Computed values

| formula | space group | method | cell volume V [Å³] | number of atoms in the cell |
|---|---|---|---|---|
| LiAgO | I4/mmm, No. 139 | DFT (r2SCAN) | 316.3 | 24 |